Calculated properties

- In2SSe2 (C2/m): r2SCAN+D3(BJ) cell volume 544.5 Å³, number of atoms in the cell 20
- GaAl3Sb2As2 (P-4m2): PET-OMat-S (machine-learned potential) unit-cell volume (8 atoms) 213.5 Å³, volume per atom 26.69 Å³
- rock-salt lutetium monotelluride (Fm$\bar{3}$m): PBE unit cell volume 221.0 Å³, number of formula units Z 4, volume per atom 27.63 Å³
- Lu3C2 (P-3m1): HSE06 unit-cell volume 98.18 Å³, number of formula units Z 1
- orthorhombic Mn$_{2}$RuPtAs$_{2}$ (Pmn2$_{1}$): PBEsol unit-cell volume 173.8 Å³, number of formula units Z 2, volume per atom 14.49 Å³
- Y3ScBiTe3 (Amm2): r2SCAN cell volume V 462.7 Å³, number of atoms in the cell 16
- hexagonal Au$_{3}$Ag$_{3}$Al$_{2}$ (P$\bar{6}$2m): EAM (force field) volume of the conventional unit cell 139.5 Å³, number of formula units Z 1
- L12 MnNi3 (Pm-3m): MEAM (force field) unit cell volume 45.16 Å³, number of atoms in the cell 4
- cubic PaOs$_{3}$B (Pm$\bar{3}$m): r2SCAN cell volume 74.50 Å³, number of formula units Z 1
- rhombohedral CaMgSn$_{2}$O$_{6}$ (R3): r2SCAN unit cell volume (hexagonal axes, 30 atoms) 368.4 Å³
- monoclinic HfZrW$_{2}$C$_{4}$ (P2/m): PET-OMAD-S (machine-learned potential) unit cell volume 89.43 Å³, number of formula units Z 1
- tetragonal Cs$_{2}$MgPbS$_{4}$ (I$\bar{4}$2m): MS-B86bl unit cell volume 531.9 Å³, number of atoms in the cell 16